Calculated properties

MgSiN$_2$ [No. 166]
functional: SevenNet-l3i5 (machine-learned potential)
conventional cell volume (hexagonal axes, 12 atoms): 103.6 Å³